{"compound": "Mn2Ni3Ga", "space_group": "Cmmm", "method": "r2SCAN", "shear modulus G [GPa]": 74, "Young's modulus [GPa]": 193}
{"compound": "YbMnF7", "space_group": "P21", "method": "r²SCAN+U", "number of electrons in occupied 5d states per Yb atom": 0.9, "barycentre of the filled part of the Yb 5d band referenced to the valence band edge E_v [eV]": -3.61, "number of electrons in occupied 4f states per Yb atom": 13, "barycentre of the filled part of the Yb 4f band referenced to the valence band edge E_v [eV]": -1.09, "number of electrons in occupied 3d states per Mn atom": 4.5, "barycentre of the filled part of the Mn 3d band referenced to the valence band edge E_v [eV]": -4.55}
{"compound": "Zr4TiMg5", "space_group": "P4/mmm", "system": "biaxial ε_∥ = +2%, (001) plane", "method": "HSE06", "calculated band gap E_g [eV]": 0.00}
{"compound": "ZrTiSbP", "space_group": "P63mc", "method": "r2SCAN", "free-carrier plasma frequency [eV]": 2.3, "RMS Fermi speed [×10⁶ m/s]": 0.36, "N(E_F) for both spins [per eV per atom]": 0.29, "λ_e-ph": 0.15, "electron-phonon coupling parameter for transport": 0.17, "phonon energy at 50% of the integrated transport EPC strength λ_tr [meV]": 25}
{"compound": "Cs6H2Br3F", "space_group": "C2/m", "method": "r²SCAN+rVV10", "volume per atom [Å^3/atom]": 37.2}
{"compound": "MgMn4S8", "space_group": "R-3m", "method": "r2SCAN", "J_s [T]": 0.20, "DOS spin polarization at E_F [%]": 7}
{"compound": "Ti2Co2NiCuIn2", "space_group": "P4/nmm", "method": "PBEsol", "shear modulus G [GPa]": 61, "Young's modulus [GPa]": 161}
{"compound": "V3W3Mo2", "space_group": "Immm", "system": "(100) slab, d_slab = 7.7 Å", "method": "PBEsol", "E_surf [J/m^2]": 3.69}
{"compound": "Nb2MoSe4Te2", "space_group": "P3m1", "system": "-1.5% uniaxial deformation along [1-100]", "method": "r²SCAN+rVV10", "DOS within ~0.2 eV of E_F [states/eV per atom]": 0.748, "E_strain [meV per atom]": 2.330, "uniaxial stress (tension positive) [GPa]": -1.894}
{"compound": "Ag3In3Ga8", "space_group": "Immm", "method": "r2SCAN", "plasma frequency [eV]": 5.88, "rms electron group velocity at E_F [×10⁵ m/s]": 8.82, "ρ_0λ product [×10⁻¹⁶ Ω m²]": 13.5, "ω_p,min [eV]": 5.20, "maximum plasma energy ħω_p [eV]": 6.86, "ρλ product along the best axis [×10⁻¹⁶ Ω m²]": 10.3}
{"compound": "Sr2Al2O5", "space_group": "Ima2", "system": "electrons", "method": "HSE06+SOC", "thermopower S with 1e+18 carriers/cm³ at 300 K [μV/K]": -397, "thermopower S with 1e+19 carriers/cm³ at 300 K [μV/K]": -207, "thermopower S with 1e+20 carriers/cm³ at 300 K [μV/K]": -66}
{"compound": "Hf4Ni2Ga5", "space_group": "P2/m", "method": "r2SCAN", "imaginary dielectric function ε_2 (interband only) at 3 eV": 18, "imaginary dielectric function ε_2 (interband only) at 5 eV": 10}